crystal & space group & case & functional & remark & result & observed \\
\hline
Ba2 Cd1 O8 P2 & No. 166 & - & r2SCAN meta-GGA & - & density ρ 5.41 g/cm^3; cohesive energy 5.38 eV atom⁻¹ & - \\
Ba1 Mg1 O2 & No. 129 & - & HSE06 hybrid DFT & - & calculated VBM–CBM gap 4.2 eV & - \\
Zn2 Zr13 & No. 2 & - & r2SCAN meta-GGA & - & plasma energy 1.84 eV; RMS Fermi velocity 1.89 ×10⁵ m/s; product of resistivity and mean free path 29.3 ×10⁻¹⁶ Ω m²; ħω_p,min 1.69 eV; max. plasma freq. 2.01 eV; ρ × λ (best axis) 25.6 ×10⁻¹⁶ Ω m² & - \\
Br2 I1 Li2 Rb1 & No. 11 & - & r2SCAN+rVV10 & - & ΔE$_{f}$ -1.7 eV atom⁻¹ & - \\
GaP (110)/BaCu$_{2}$O$_{2}$ (001) stack & - & - & r2SCAN+rVV10 & - & ideal work of separation (W$_{sep}$) 1.09 J/m2; shortest distance across the interface 1.89 Å; dipole-induced potential shift at the interface 1.46 eV & - \\
Al1 Co1 Dy3 S7 & No. 173 & - & r2SCAN meta-GGA & - & CBM effective mass 7.20 m_e & - \\
Ca2 N2 Ni1 & No. 139 & +1.2% shear strain between [001] and [110] & mBJ & - & calculated VBM–CBM gap 1.7 eV & - \\
Mo2N & C2/m & - & r2SCAN meta-GGA & - & calculated VBM–CBM gap 0.0 eV & Mo2N (phase not stated): band gap = 0 eV (a metal, no gap) \\
EuRhIn & Pnma & - & r2SCAN meta-GGA & - & elastic shear modulus 25.3 GPa; Young's modulus (Y) 68.5 GPa; Poisson's coefficient ν 0.35; density ρ 9.08 g/cm^3; bulk modulus B 77.5 GPa; universal elastic anisotropy index 0.48 & - \\
Bi1 Cl6 Pb1 Tl1 & No. 163 & - & r2SCAN+rVV10 & - & average Bader volume of Tl 33.0 Å3; average Bader volume of Pb 24.6 Å3; average Bader volume of Bi 20.4 Å3; average Bader volume of Cl 35.3 Å3 & - \\
Al1 Mn1 S7 Y3(10-10) & No. 173 & terminated by half a layer of Mn over S, from the bulk band edges & HSE06 hybrid DFT & - & surface ionisation energy 5.6 eV & - \\
Ag2 Cd1 S3 Si1 Te1 & No. 8 & - & r2SCAN meta-GGA & signs depend on the cell's orientation & piezoelectric stress constant (e$_{31}$) 0.20 C/m²; piezoelectric stress constant (e$_{32}$) -0.24 C/m²; piezoelectric stress constant (e$_{33}$) -0.04 C/m²; piezoelectric stress constant (e$_{35}$) -0.01 C/m² & - \\
Ga1 In6 Zn1 & No. 38 & - & r2SCAN meta-GGA & - & minimum Zn–Ga interatomic distance 2.84 Å; nearest-neighbour spacing d(In–In) 3.07 Å; minimum In–Ga interatomic distance 3.10 Å; minimum Zn–In interatomic distance 3.14 Å & - \\
Sr3PbH2 & Cmcm & - & HSE06 hybrid DFT & - & lowest Γ-point phonon frequency excluding acoustic modes (imaginary reported as negative) 32.73 cm^-1 & - \\
LaTaON2 & Pmc21 & - & r2SCAN meta-GGA & - & average self-force constant of La 148 N/m; average self-force constant of Ta 409 N/m; average self-force constant of O 178 N/m; average self-force constant of N 224 N/m & - \\
Br6 Pb1 Tl1 Y1 & No. 163 & - & r2SCAN+rVV10 & - & mean atomic volume 37 A^3/atom & - \\
Ca3 Pd2(10-11) & No. 148 & terminated by Pd over Ca & r2SCAN meta-GGA & - & isotropic part of the surface stress tensor (positive for tension) 0.1 N/m & - \\
cubic CdSe (100)/GaSb (100) stack, coincidence cell 2 & - & - & r2SCAN+rVV10 & - & minimum film–substrate interatomic distance 2.56 Å & - \\
Hf1 Ru1 Sc1 Zn1 & No. 99 & - & r2SCAN meta-GGA & - & density of states at the Fermi level 0.44 per eV per atom & - \\
As2 Ba1 Pt2 & No. 12 & - & r2SCAN meta-GGA & - & V$_{zz}$ at the Ba nucleus -13.7 ×10²¹ V/m²; Ba-site field-gradient asymmetry parameter 0.14; absolute value of the nuclear quadrupole coupling constant of barium 78.0 MHz; highest NQR transition frequency for Ba 39.1 MHz; V$_{zz}$ at the As nucleus -13.4 ×10²¹ V/m²; As-site field-gradient asymmetry parameter 0.60 & - \\
LuCu2 & Fd-3m & - & r2SCAN meta-GGA & - & ΔE$_{f}$ -0.2 eV atom⁻¹ & - \\
TiV3 & P4/nmm & (100) surface, 8.9 Å film & r2SCAN meta-GGA & - & electronic density of states near the Fermi level (within about 0.2 eV) 1.215 states/eV per atom & - \\
Ag1 Pt3 Sc4 & No. 166 & - & r2SCAN meta-GGA & - & reflectance at a wavelength of 450 nm 21 %; reflectance at a wavelength of 550 nm 42 %; reflectance at a wavelength of 633 nm 58 %; reflectance at a wavelength of 650 nm 60 % & - \\
Ga4 Nb1 O8 & No. 12 & - & HSE06 hybrid DFT & - & calculated VBM–CBM gap 1.5 eV & - \\